With r2SCAN+U, we obtain for LiCo4GaO8 in P213 a cell volume V of 516.9 Å³, a number of atoms in the cell of 56 and a volume per atom of 9.230 Å³.